Simulation summary

formula; symmetry; theory; onset of direct absorption at 1 per μm [eV]; theoretical onset above band gap [eV]; onset of direct absorption at 10 per μm [eV]; direct absorption at 589 nm [per μm]; efficiency of an ideal solar cell 0.5 μm thick by direct absorption [%]
ZnCr2GeO6; R3; r2SCAN+U shifted to the HSE06 gap; 4.41; 0.11; 4.65; 0.00; 0.0
orthorhombic RbBaMnO4; Pnma; r2SCAN+U shifted to the HSE06 gap; 3.58; 0.08; 3.82; 0.00; 1.0
rhombohedral Na2LiPuBr6; R3; r2SCAN+rVV10 shifted to the HSE06 gap; 3.81; 0.42; 5.41; 0.00; 0.2
orthorhombic NaLiCdF4; Imma; r2SCAN shifted to the HSE06 gap; 6.90; 0.66; 7.52; 0.00; 0.0
orthorhombic CsIO3; Pmn21; r2SCAN shifted to the HSE06 gap; 4.27; 0.04; 4.83; 0.00; 0.0
monoclinic CsTlMnCl4; P21/m; r2SCAN+U+rVV10 shifted to the HSE06 gap; 4.71; 0.13; 5.35; 0.00; 0.0
monoclinic LiSrAmTeO6; Pc; r2SCAN shifted to the HSE06 gap; 3.32; 0.16; 3.41; 0.00; 1.8
trigonal KTlMo2O8; P-3m1; r2SCAN shifted to the HSE06 gap; 4.84; 0.15; 5.21; 0.00; 0.0